Calculated properties

[r2SCAN+rVV10] Y3Ag3TiSe8 (space group R-3m, #166): elastic constant C11 = 110 GPa, elastic constant C12 = 38.8 GPa, elastic constant C13 = 42.3 GPa, elastic constant C33 = 72.2 GPa, elastic constant C44 = 9.3 GPa, elastic constant C14 = -4.0 GPa
[r2SCAN] Ca2LaIrO6 (space group P2_1/c, #14): elastic constant C11 = 197 GPa, elastic constant C12 = 119 GPa, elastic constant C13 = 85.3 GPa, elastic constant C22 = 216 GPa, elastic constant C23 = 67.8 GPa, elastic constant C33 = 203 GPa